{"formula": "SrBAsO5 (strontium boroarsenate)", "sg": "P3_121", "case": "n-type carriers", "xc": "r²SCAN with spin–orbit coupling", "Seebeck coefficient at 300 K (doping 1e+18 per cm³) [μV/K]": -412, "Seebeck coefficient at 300 K (doping 1e+19 per cm³) [μV/K]": -220, "Seebeck coefficient at 300 K (doping 1e+20 per cm³) [μV/K]": -73}